monolayer arsenene on IrTe2; r2SCAN+rVV10; energy per unit area to separate the interface into unrelaxed slabs: 0.384 J m⁻²; interlayer distance: 3.09 Å; work function Φ of the contact: 5.14 eV; vacuum level change (sheet-covered minus bare surface): -0.614 eV
cubic Cs₄MnGe₃Br₁₂ [No. 229]; HSE; maximum absolute site-projected moment within Mn spheres: 4.54 μ_B
orthorhombic Li₄Ca(BO₃)₂ [No. 58]; r²SCAN; root mean square displacement (RMSD) of Li along the crystallographic a axis at 298 K: 0.120 Å; RMS atomic displacement (Li, b axis, 298 K): 0.112 Å; u_rms,∥c(Li, 298 K): 0.113 Å; root mean square displacement (RMSD) of Ca along the crystallographic a axis at 298 K: 0.081 Å; RMS atomic displacement (Ca, b axis, 298 K): 0.094 Å; u_rms,∥c(Ca, 298 K): 0.077 Å
cubic CsXeF₇ [No. 198]; HSE; electronic part of the relative permittivity (εel): 2.41; n: 1.55; birefringence Δn: 0.000; reflectance in the transparent region below the gap: 0.047; αe: 11.8 Å³ per formula unit
3R-MoTe₂, Fe-on-Mo substitution, optimal growth conditions for forming the defect; r2SCAN+rVV10 with HSE06 band edges; defect formation enthalpy with the Fermi energy at midgap: 1.25 eV
hexagonal La₃RhAl₃Ge₂ [No. 189]; r²SCAN; electric field gradient Vzz at La: -3.64 ×10²¹ V/m²; electric field gradient asymmetry η at the lanthanum nucleus: 0.46; magnitude of e²qQ/h at the La site: 18.2 MHz; highest-frequency La NQR line: 3.81 MHz; electric field gradient Vzz at Rh: 2.44 ×10²¹ V/m²; electric field gradient asymmetry η at the rhodium nucleus: 0.00
LaAgGe2S6 [C2/c]; r²SCAN (remark: elastically unstable); stiffness matrix element C11: 70.4 GPa; stiffness matrix element C12: 25.9 GPa; stiffness matrix element C13: 29.6 GPa; stiffness matrix element C22: 29.9 GPa; stiffness matrix element C23: 23.1 GPa; stiffness matrix element C33: 78.5 GPa
monoclinic TaIn₂F₈ [No. 12]; r²SCAN; DOS near EF (about ±0.4 eV): 0.051 states/eV per atom
tetragonal Ca₅Bi₃O [No. 140]; r2SCAN+rVV10; unscreened Drude plasma frequency ħω_p: 2.24 eV; lowest principal unscreened plasma frequency: 0.30 eV; energy of the lowest-lying plasmon: 0.86 eV; width of the transparent region above the plasmon frequency: 0.00 eV; solar absorptivity of the opaque material: 66 %; light transmittance τv of a 10 nm layer: 54 %
tetragonal MgBeSn₂P₄ [No. 82], conduction-band electrons; HSE06 with spin–orbit coupling; peak relaxation-time-normalized power factor at 300 K: 16 ×10¹⁰ W/(m K² s); peak relaxation-time-normalized power factor at 600 K: 56 ×10¹⁰ W/(m K² s); peak relaxation-time-normalized power factor at 900 K: 99 ×10¹⁰ W/(m K² s)
K2LaAcTe4 [P2/m]; r2SCAN+rVV10; actinium 5f occupation number per atom: 0.4; band center ε_5f − E_VBM of occupied Ac states: -1.78 eV; tellurium 5s occupation number per atom: 1.7; band center ε_5s − E_VBM of occupied Te states: -9.51 eV; tellurium 5p occupation number per atom: 4.8; band center ε_5p − E_VBM of occupied Te states: -1.12 eV
hexagonal WC, at T = 300 K; r²SCAN; force from third-order IFCs as % of that from second-order IFCs at classical thermal displacements: 9; four-phonon percentage of the total scattering rate of heat-carrying phonons: 4; Wigner coherence term as a percentage of total κL: 0.00
Hf8B5C3 [I4/mmm]; GGA-PBEsol; volume: 13.1 Å^3/atom
monoclinic Ba₂In₃Ge₂ [No. 12]; r²SCAN; ωp: 3.36 eV; Fermi-surface rms average of vF: 5.75 ×10⁵ m/s; ρ0λ product: 27.8 ×10⁻¹⁶ Ω m²; smallest intraband plasma frequency: 3.10 eV; maximum Drude plasma frequency: 3.81 eV; resistivity–mean free path product along the best axis: 21.9 ×10⁻¹⁶ Ω m²
monoclinic AgAlSe₂O₈ [No. 12], at p = 6 GPa; GGA-PBEsol; volume: 11.7 Å^3/atom
CaRhO6I [P312]; HSE; theoretical Eg: 3.31 eV